Ca4Pt (P2/m)
functional: PET-OMat-S (machine-learned potential)
unit cell volume (Z = 1): 183.7 Å³

ZnCd2Al3Bi3Te3 (Cm)
functional: r2SCAN+D3(BJ)-ATM
volume of the conventional unit cell (Z = 2): 769.2 Å³

intermetallic PtPd<sub>2</sub>Al (Fmmm, orthorhombic)
functional: DFT (PBEsol)
unit cell volume: 461.9 Å³
number of formula units Z: 8

Rb<sub>2</sub>InBiBr<sub>6</sub> (rubidium indium bismuth bromide) (R3, rhombohedral)
functional: hybrid DFT (HSE06)
volume of the conventional unit cell (hexagonal axes): 1242 Å³
number of atoms in the cell: 30
volume per atom: 41.41 Å³

Tl<sub>4</sub>SiS<sub>4</sub> (Cc, monoclinic)
functional: r2SCAN+rVV10
cell volume (Z = 4): 970.2 Å³
volume per atom: 26.95 Å³

PbF<sub>4</sub> (lead fluoride) (I4/mmm, tetragonal)
functional: r2SCAN+rVV10
conventional cell volume (10 atoms): 141.1 Å³

Ba3CaIr2O9 (P-3m1)
functional: DFT (r2SCAN)
unit cell volume (15 atoms): 210.6 Å³

HfSnS<sub>2</sub>Se<sub>2</sub> (P2/m, monoclinic)
functional: PET-OMAD-S+D3(BJ) (machine-learned potential)
unit cell volume (6 atoms): 133.1 Å³